Calculated properties

Calculations on a (010) slab of W₂Mo₂Co in Cm (6.3 Å film) with PBEsol+DMFT yield an electronic heat capacity coefficient of 18.735 mJ/(mol K²). Calculations on Na₂MoBr₆ in R3̄ (-4.5% uniaxial strain along [11-20]) with PBEsol+DMFT yield an electronic heat capacity coefficient of 112.59 mJ/(mol K²). With PBEsol+DMFT, we obtain for Ti₅MoFe₆ in Immm (+1.2% uniaxial strain along [100]) an electronic heat capacity coefficient of 39.48 mJ/(mol K²). With PBEsol+DMFT, we obtain for HP-LaPdSn (+4.5% uniaxial strain along [11-20]) an electronic heat capacity coefficient of 2.211 mJ/(mol K²). With PBEsol+DMFT, we obtain for VPt₂SSe₅ in P3m1 an electronic heat capacity coefficient of 44.424 mJ/(mol K²). With PBEsol+DMFT, we obtain for a (110) slab of CsCl-type zirconium cobalt (ZrCo) (13.3 Å film) (remark: not the ground state) an electronic heat capacity coefficient of 9.596 mJ/(mol K²). With PBEsol+DMFT, we obtain for Sc₂RuNi in P4/mmm an electronic heat capacity coefficient of 3.672 mJ/(mol K²). With PBEsol+DMFT, we obtain for chromium monosilicide (CrSi) in P2₁3 (-1.5% biaxial strain in the (110) plane) an electronic heat capacity coefficient of 8.582 mJ/(mol K²). Calculations on Sr₂NiI in P2₁/m with PBEsol+DMFT yield an electronic heat capacity coefficient of 3.764 mJ/(mol K²). Calculations on Co3Mo in P63/mmc (on the lattice of Co3Ni) with PBEsol+DMFT yield an electronic heat capacity coefficient of 14.564 mJ/(mol K²). With PBEsol+DMFT, we obtain for a (110)-oriented film of molybdenum dioxide (MoO2) (about 10 Å thick, with S for the outermost O) an electronic heat capacity coefficient of 3.828 mJ/(mol K²). Calculations on V₂Ru₃ in I4/mmm with PBEsol+DMFT yield an electronic heat capacity coefficient of 11.590 mJ/(mol K²). With PBEsol+DMFT, we obtain for CoNiCu₃ in Imm2 an electronic heat capacity coefficient of 53.75 mJ/(mol K²). Calculations on TaNbV₁₀ in C2/m with PBEsol+DMFT yield an electronic heat capacity coefficient of 64.38 mJ/(mol K²). Calculations on CoCu in Pmma with PBEsol+DMFT yield an electronic heat capacity coefficient of 37.52 mJ/(mol K²). Calculations on a (100) slab of PdNiP in P4/nmm (14.3 Å film) with PBEsol+DMFT yield an electronic heat capacity coefficient of 3.894 mJ/(mol K²).